Crystal; Space group; Functional; Result
Ba3AgTe2O9; P-3m1; r²SCAN; volume 15.1 Å³ per atom
K2CeP2O8; P2_1/c; r²SCAN; elastic constant (C46) 2.9 GPa